Computed values

compound	symmetry	system	functional	result
CuPSiZr	P4/nmm	p-type transport	HSE06 + spin-orbit coupling	S (900 K, doping 1e+18 cm⁻³) -15 μV K⁻¹; S (900 K, doping 1e+19 cm⁻³) -15 μV K⁻¹; S (900 K, doping 1e+20 cm⁻³) -15 μV K⁻¹
Ca(SCN)2·2H2O	Pnma	electrons	r²SCAN + spin-orbit coupling	S (900 K, doping 1e+18 cm⁻³) -798 μV K⁻¹; S (900 K, doping 1e+19 cm⁻³) -599 μV K⁻¹; S (900 K, doping 1e+20 cm⁻³) -401 μV K⁻¹; S (900 K, doping 1e+21 cm⁻³) -207 μV K⁻¹
Ba3TiSn2O9	P-3m1	electrons	HSE06 + spin-orbit coupling	S (900 K, doping 1e+18 cm⁻³) -568 μV K⁻¹; S (900 K, doping 1e+19 cm⁻³) -373 μV K⁻¹; S (900 K, doping 1e+20 cm⁻³) -203 μV K⁻¹; S (900 K, doping 1e+21 cm⁻³) -122 μV K⁻¹
Na2O3Ti	C2/c	free carriers (electrons)	r²SCAN + spin-orbit coupling	S (900 K, doping 1e+18 cm⁻³) -802 μV K⁻¹; S (900 K, doping 1e+19 cm⁻³) -604 μV K⁻¹; S (900 K, doping 1e+20 cm⁻³) -406 μV K⁻¹; S (900 K, doping 1e+21 cm⁻³) -209 μV K⁻¹